Simulation summary

Task: estimate the r2SCAN+rVV10 result for LuMnInSe3 [Cmcm].
Answer: occupied In 5s band center relative to the valence band maximum -3.10 eV, indium 5p occupation number per atom 1.0, selenium 4p occupation number per atom 4.7 and occupied Se 4p band center relative to the valence band maximum -2.70 eV

Task: estimate the r²SCAN result for Mn₂TbGe₂ [I4/mmm].
Answer: germanium 4p occupation number per atom 3.3 and band center ε_4p − EF of occupied Ge states -3.35 eV

Q: What does rVV10 give for neptunyl fluoride (NpO₂F₂) [R-3m]?
A: The V/N is 15.4 A^3/atom.

Task: estimate the HSE06 result for SbOF3 [Imma].
Answer: computed smallest valence-to-conduction band separation at the same k-point 4.09 eV, computed band gap with SOC 4.09 eV and computed lowest direct energy gap with spin–orbit effects 4.09 eV

Task: estimate the r²SCAN result for CoRuCaAs₂ [I-4m2].
Answer: crystallographic density Dx 6.570 g/cc, mean nearest-neighbour distance 2.528 Å, a 3.948 Å, lattice parameter c 11.35 Å and mean distance between the calcium site and the 16 closest atoms 3.322 Å

Q: What does r2SCAN+rVV10 give for C₂₄H₁₄N₂ [P2₁]?
A: The computed smallest valence-to-conduction band separation at the same k-point is 2.41 eV.

Task: estimate the r²SCAN result for Al₃NiSc₂ [P6₃/mmc].
Answer: formation energy from the elements -0.60 eV/atom

Q: What does HSE06 give for TcV₇La₈O₃₂ [P1]?
A: The formation energy from the elements is -3.03 eV/atom.

Q: What does HSE06 give for Zn₃MgSe₄ [I-42m]?
A: The computed smallest valence-to-conduction band separation at the same k-point is 2.68 eV, the computed band gap with SOC is 2.54 eV and the computed lowest direct energy gap with spin–orbit effects is 2.54 eV.

Task: estimate the r2SCAN+U+rVV10 result for MoO2 [R3m] (at 600 K).
Answer: cubic-to-harmonic force ratio in percent at classical thermal displacements 14, percentage contribution of four-phonon processes to the scattering of heat-carrying phonons 4 and percent of lattice heat conduction due to interband phonon tunneling 0.00

Task: estimate the HSE06 + SOC result for Ca3AsN [Pm-3m].
Answer: 900 K conductivity-to-relaxation-time ratio (undoped) 0.00078 ×10¹⁸ per Ω m s

Q: What does r²SCAN give for EuMg2Al2N4 [Cm]?
A: The Eu atomic magnetic moment μ(Eu) is 6.76 μB.